Calculated properties

Compound & Symmetry & Method & Remark & Result & expt. \\
\hline
SrIrIn6 & Pmma & r2SCAN & - & hull distance 0.0 meV/atom; cohesive energy per atom 3.30 eV per atom; N(E$_{F}$) 0.26 per eV per atom; band-structure Sommerfeld coefficient γ$_{band}$ 4.80 mJ/(mol K²); crystal density 8.10 g/cc; ΔH$_{f}$ (incl. SOC) -0.389 eV per atom & - \\
orthorhombic YNiIn$_{2}$ & Cmcm & r2SCAN & - & hull distance 0.0 meV/atom; cohesive energy per atom 3.93 eV per atom; N(E$_{F}$) 0.41 per eV per atom; band-structure Sommerfeld coefficient γ$_{band}$ 3.88 mJ/(mol K²); crystal density 7.61 g/cc & - \\
cubic Ba$_{2}$Mg$_{6}$CuZn & Fm-3m & r2SCAN & - & hull distance 92 meV/atom; cohesive energy per atom 2.01 eV per atom; N(E$_{F}$) 0.32 per eV per atom; band-structure Sommerfeld coefficient γ$_{band}$ 7.5 mJ/(mol K²); crystal density 3.28 g/cc & - \\
cubic TaNiCu$_{4}$ & F-43m & PBEsol+DMFT & - & electronic specific heat coefficient C$_{el}$/T 11.568 mJ/(mol K²) & - \\
rhombohedral Cs$_{3}$U$_{3}$SnSe$_{8}$ & R-3m & r²SCAN+rVV10 & - & hull distance 5 meV/atom; cohesive energy per atom 4.49 eV per atom; N(E$_{F}$) 0.30 per eV per atom; band-structure Sommerfeld coefficient γ$_{band}$ 10.5 mJ/(mol K²); crystal density 5.90 g/cc; ΔH$_{f}$ (incl. SOC) -1.451 eV per atom & - \\
Ni5PdPt4 & P4/mmm & r2SCAN & - & hull distance 13 meV/atom; cohesive energy per atom 5.11 eV per atom; N(E$_{F}$) 1.04 per eV per atom; band-structure Sommerfeld coefficient γ$_{band}$ 24.6 mJ/(mol K²); crystal density 14.99 g/cc; ΔH$_{f}$ (incl. SOC) -0.093 eV per atom & - \\
rhombohedral Hf$_{4}$N$_{3}$ & R3m & r²SCAN, harmonic & - & r²SCAN-calculated S$_{vib}$ at 298 K 170.8 J/(mol K); ω$_{max}$(Γ) (r2SCAN, no LO-TO splitting) 561 cm-1; frequency of the leading phonon instability in r²SCAN (negative, 0 if no mode is unstable) 0 cm-1; frequency of the lowest-lying optic mode at the Brillouin-zone centre (r²SCAN, imaginary taken as negative) 60 cm-1; average phonon frequency ⟨ω⟩ calculated with r2SCAN 296 cm-1; r2SCAN-calculated energy of zero-point motion 55.0 meV/atom & - \\
Cu2HgSnTe4 & I-42m & r²SCAN, quasi-harmonic to first order, at constant pressure, with the electrons' part, if any & - & heat capacity at constant pressure at 300 K (r2SCAN) 196.8 J/(mol K) & - \\
orthorhombic BaCaZnAs$_{2}$ & Cmc2$_{1}$ & r²SCAN+rVV10 & - & C$_{V}$ at 50 K 46.5 J/(mol K); C$_{V}$ at 100 K 90.0 J/(mol K); C$_{V}$ at 200 K 114.0 J/(mol K); C$_{V}$ at 298 K 119.5 J/(mol K); C$_{V}$ at 600 K 123.5 J/(mol K); C$_{V}$ at 1000 K 124.0 J/(mol K) & - \\
amorphous Bi28Ti7Te65 oxide & - & r²SCAN+rVV10 & a learned potential made the glass & vibrational contribution to the entropy at 300 K 3.07 k_B per atom; zero-point energy 59.1 meV/atom & - \\
orthorhombic Hf$_{2}$O & Pnnm & r2SCAN & - & hull distance 51 meV/atom; cohesive energy per atom 7.07 eV per atom; N(E$_{F}$) 0.25 per eV per atom; band-structure Sommerfeld coefficient γ$_{band}$ 1.74 mJ/(mol K²); crystal density 13.55 g/cc; ΔH$_{f}$ (incl. SOC) -1.880 eV per atom & - \\
YTi4Ru5 & P4/mmm & r2SCAN & - & hull distance 31 meV/atom; cohesive energy per atom 6.14 eV per atom; N(E$_{F}$) 0.27 per eV per atom; band-structure Sommerfeld coefficient γ$_{band}$ 6.3 mJ/(mol K²); crystal density 8.48 g/cc & - \\
tetragonal Sr$_{2}$RhCu$_{3}$Sb$_{4}$ & P-4m2 & r2SCAN & - & hull distance 121 meV/atom; cohesive energy per atom 3.62 eV per atom; N(E$_{F}$) 0.36 per eV per atom; band-structure Sommerfeld coefficient γ$_{band}$ 8.5 mJ/(mol K²); crystal density 7.08 g/cc; ΔH$_{f}$ (incl. SOC) -0.529 eV per atom & - \\
CoBr2 & P-3m1 & r²SCAN+U+rVV10 & - & S$_{vib}$ at 50 K 15.9 J/(mol K); S$_{vib}$ at 100 K 45.6 J/(mol K); S$_{vib}$ at 200 K 89.4 J/(mol K); S$_{vib}$ at 298 K 117.9 J/(mol K); S$_{vib}$ at 600 K 168.9 J/(mol K); S$_{vib}$ at 1000 K 207.0 J/(mol K) & standard entropy 134 J/(mol K) (trigonal) \\
tetragonal Pt$_{12}$CuIn$_{3}$ & P4/mmm & r2SCAN & - & hull distance 18 meV/atom; cohesive energy per atom 5.30 eV per atom; N(E$_{F}$) 0.96 per eV per atom; band-structure Sommerfeld coefficient γ$_{band}$ 36.3 mJ/(mol K²); crystal density 18.12 g/cc; ΔH$_{f}$ (incl. SOC) -0.312 eV per atom & - \\
hexagonal Hf$_{3}$ZnC$_{2}$ & P6$_{3}$/mmc & r2SCAN & - & hull distance 52 meV/atom; cohesive energy per atom 6.76 eV per atom; N(E$_{F}$) 0.27 per eV per atom; band-structure Sommerfeld coefficient γ$_{band}$ 3.78 mJ/(mol K²); crystal density 11.47 g/cc; ΔH$_{f}$ (incl. SOC) -0.797 eV per atom & - \\